Calculated properties

| compound | symmetry | functional | binding energy Eb of the Frohlich hole polaron [meV] | electron Fröhlich polaron binding energy [meV] |
|---|---|---|---|---|
| ilmenite-type ZnSnO3 | R-3 | r²SCAN | 284 | 72 |
| Cd1 Sb2 Si1 | I-42d | r²SCAN | 1 | 1 |
| Cd1 Mg1 Se1 Te1 | R3m | r²SCAN | 30 | 14 |